Simulation summary

KBiW2O8 (space group C2/c), at 300 K; r2SCAN; median mean free path of heat carriers: 3.1 nm; thermal-conductivity-weighted median phonon group velocity: 1.8 km/s; median lifetime of the phonons responsible for heat conduction: 2.4 ps